{"compound": "neodymium ditelluride", "space_group": "P4/nmm", "method": "r2SCAN+rVV10", "N(E_F) [per eV per atom]": 0.18}
{"compound": "La6Pd12PtZn4", "space_group": "Amm2", "system": "close pair", "method": "PBEsol", "D(E) averaged from about 0.4 eV below to about 0.4 eV above E_F [states/eV per atom]": 0.381, "defect pairing energy (negative when pairing is favourable) [eV]": 0.513}
{"compound": "indium(III) fluoride", "space_group": "Pnma", "measured": "InF3 (R-3c): formation enthalpy -1189 kJ/mol", "method": "r2SCAN", "formation energy [eV atom⁻¹]": -2.78}
{"compound": "Pd₃RaP₂", "space_group": "C2/m", "system": "(51-2) surface", "method": "r2SCAN", "vacuum work function [eV]": 3.13}
{"compound": "Ti2FeRu4RhB2", "space_group": "P2/m", "method": "r2SCAN", "titanium 3d occupation number per atom": 2.7, "centre of gravity of the occupied Ti 3d states with respect to the Fermi energy [eV]": -2.27, "iron 3d occupation number per atom": 6.4, "centre of gravity of the occupied Fe 3d states with respect to the Fermi energy [eV]": -3.52, "ruthenium 4d occupation number per atom": 7.3, "centre of gravity of the occupied Ru 4d states with respect to the Fermi energy [eV]": -2.93}
{"compound": "MoTaTi₂", "space_group": "F-43m", "method": "r2SCAN", "average QTAIM charge of Ti [e]": 0.94, "average QTAIM charge of Ta [e]": -0.41, "average QTAIM charge of Mo [e]": -1.47}
{"compound": "ordered Ga₀.₈Al₀.₂Sb", "space_group": "Cm", "system": "uniaxially strained by +1.5% along [0001], zero transverse strain", "method": "PBEsol", "remark": "doubtful: it relaxed to a cell whose proportions differ from the given one's by over 8%", "elastic strain energy [meV per atom]": 1.932, "uniaxial stress (tension positive) [GPa]": 1.520}
{"compound": "YCo2As2", "space_group": "P4/nmm", "method": "r2SCAN + SOC", "Y orbital moment for magnetization along the c axis [Bohr magnetons]": -0.002}
{"compound": "Al4P3As", "space_group": "Amm2", "method": "PBEsol", "calculated E_g (direct) [eV]": 1.307}
{"compound": "lanthanum copper oxytelluride", "space_group": "P4/nmm", "method": "HSE06", "high-frequency dielectric constant ε_∞": 7.23, "refractive index n": 2.69, "double refraction": 0.188, "sub-bandgap reflectance": 0.210, "α_el [Å³ per formula unit]": 13.2}
{"compound": "bismuth indate", "space_group": "Cm", "method": "HSEsol", "calculated E_g (direct) [eV]": 4.525}
{"compound": "Cd2AsCl2", "space_group": "P21/c", "system": "Se on Cl's site, site 4e at 0.42 0.2 0.92, in the growth that favours it most", "method": "r2SCAN+rVV10 with HSE06 band edges", "formation energy (charge 0, Fermi level at VBM) [eV]": 1.15, "formation energy (charge -1, Fermi level at VBM) [eV]": 1.18}
{"compound": "ScKS₄", "space_group": "P4/nbm", "method": "r2SCAN", "average QTAIM atomic volume of K [Å3]": 21.0, "average QTAIM atomic volume of Sc [Å3]": 10.3, "average QTAIM atomic volume of S [Å3]": 24.3}
{"compound": "CrAuSe₂", "space_group": "R3m", "method": "mTASK", "calculated electronic band gap [eV]": 0.00}
{"compound": "Al₅InY₆", "space_group": "Immm", "method": "r2SCAN", "450 nm reflectance [%]": 60, "550 nm reflectance [%]": 62, "633 nm reflectance [%]": 62, "650 nm reflectance [%]": 62}
{"compound": "In₄TlI₅", "space_group": "R-3m", "method": "HSE06", "calculated E_g (direct) [eV]": 1.989, "Voigt–Reuss–Hill shear modulus [GPa]": 5.90, "isotropic Young's modulus in the Voigt–Reuss–Hill (VRH) scheme [GPa]": 15.50, "second-order elastic constant C11 [GPa]": 21.53, "second-order elastic constant C12 [GPa]": 8.15, "second-order elastic constant C13 [GPa]": 11.89}
{"compound": "IrHf₃N", "space_group": "Cmcm", "method": "r2SCAN", "450 nm reflectance [%]": 43, "550 nm reflectance [%]": 49, "633 nm reflectance [%]": 52, "650 nm reflectance [%]": 54}
{"compound": "K₂TiAs₂O₈", "space_group": "P-3", "method": "HSE06", "net magnetic moment μ [μB/atom]": 0.00}
{"compound": "Hf6CuAl2", "space_group": "P-62m", "method": "r2SCAN", "450 nm reflectance [%]": 55, "550 nm reflectance [%]": 57, "633 nm reflectance [%]": 56, "650 nm reflectance [%]": 55}
{"compound": "AACH", "space_group": "Pnma", "method": "r2SCAN and r2SCAN+rVV10", "highest longitudinal-optic (LO) polar mode frequency [cm⁻¹]": 3593}
{"compound": "SnAg₂Te₂Se", "space_group": "Cmc2₁", "method": "r2SCAN+rVV10", "energy separation between the two highest valence bands [eV]": 0.05}
{"compound": "rhenium dioxide trifluoride", "space_group": "P2₁/c", "system": "(10-4) surface, top layer O₀.₅F₀.₅ (out of ReO₂F₂), then Re₀.₅O₀.₅F₀.₅ (out of ReO₂F₂), half a layer of F, half a layer of F, Re₀.₅O₁.₅F₁.₅ (out of ReO₂F₂), ReO₁.₅F₁.₅ (out of ReO₂F₂) and F", "method": "r2SCAN+rVV10", "E_surf [J/m2]": 0.17}
{"compound": "η-Fe₃W₃N", "system": "dilute solid solution of vanadium", "method": "r2SCAN", "remark": "it replaces W; with a chemical potential of 0.0 eV for the replaced atom", "E_sol relative to the pure solute element [eV]": -0.90}
{"compound": "Ir₂Y₇Te₂", "space_group": "Imm2", "method": "r2SCAN", "interband ε_2 at 3 eV": 10, "interband ε_2 at 5 eV": 7.6}
{"compound": "CaBi2O4", "space_group": "R3m", "method": "r2SCAN", "calculated minimum vertical band gap in the presence of SOC [eV]": 1.95}
{"compound": "PbGeSi", "space_group": "P-3m1", "system": "+1.2% biaxial strain in the (0001) plane", "method": "SCAN", "D(E) averaged from about 0.2 eV below to about 0.2 eV above E_F [states/eV per atom]": 0.483}
{"compound": "CdRbCs₂F₅", "space_group": "Immm", "method": "r2SCAN", "effective electron mass in the a direction [m₀]": 0.47, "c-axis electron effective mass [m₀]": 0.49, "electron mass parallel to the b-axis [m₀]": 0.50}
{"compound": "a-(TiO₂)₀.₉₀₁(La₂O₃)₀.₀₉₉", "method": "r2SCAN+rVV10", "remark": "a learned potential made the glass", "ρ [g/cm³]": 4.545, "elastic modulus (E) [GPa]": 121.428, "mean cationic coordination number ⟨CN⟩": 6.211, "mean nearest-neighbour bond distance [angstrom]": 2.096, "formation energy E_f [eV atom⁻¹]": -3.425}
{"compound": "silicon monosulfide", "space_group": "Pnma", "method": "r2SCAN+rVV10", "mean atomic volume [Å3/atom]": 19.2}
{"compound": "double perovskite Sr2NiTeO6", "space_group": "C2/m", "method": "HSE06", "high-frequency dielectric constant ε_∞": 3.79, "refractive index n": 1.95, "double refraction": 0.013, "sub-bandgap reflectance": 0.103, "α_el [Å³ per formula unit]": 14.3}
{"compound": "Tl₂MgYb", "space_group": "Fm-3m", "method": "r2SCAN", "450 nm reflectance [%]": 53, "550 nm reflectance [%]": 77, "633 nm reflectance [%]": 82, "650 nm reflectance [%]": 82}
{"compound": "Ag₂SrS₂", "space_group": "P-3m1", "method": "r2SCAN", "conduction-band density-of-states effective mass [m₀]": 0.20, "electron effective density of states (Nc) at room temperature [cm^-3]": 2.3e+18, "energy separation to the next conduction band [eV]": 1.94, "effective mass of a hole (m*_h) [m₀]": 1.0, "density of states effective mass of holes [m₀]": 1.9, "hole effective density of states (Nv) at room temperature [cm^-3]": 6.8e+19}